First-principles data

| Crystal | Space group | Method | Result |
|---|---|---|---|
| Ni6Zn2C | P4/mmm | DFT-r2SCAN | net magnetization 0.0 μ_B/atom |
| RbNdS2(10-14) (R-3m)/CuInSe2(110) (I-42d) junction | - | r2SCAN+rVV10 | ideal work of separation (W_sep) 0.562 J/m²; closest atomic contact across the interface 2.20 Å; interfacial dipole shift -1.33 eV |